When La5Ir2Ge in I4/mcm is calculated with r²SCAN, the CIELAB lightness L* is 78, the a* value is -1, the CIELAB yellow-blue coordinate b* is 1 and the chroma in the CIE L*a*b* colour space is 1.
When Ti2MoPt in Fm-3m is calculated with r²SCAN, the CIELAB lightness L* is 84, the a* value is -4, the CIELAB yellow-blue coordinate b* is -1 and the chroma in the CIE L*a*b* colour space is 4.